Calculated properties

formula & functional & shortest distance across [Å] & interface dipole [eV] \\
\hline
I4/mmm MoSi2(001) on I4/mmm Tb2O2Te(103) & r²SCAN+rVV10 & 1.73 & 1.28 \\
Nb2Se3(10-1) [P2_1/m] on top of SrCu2O2(100) [I4_1/amd] & r²SCAN+rVV10 & 2.30 & 1.09 \\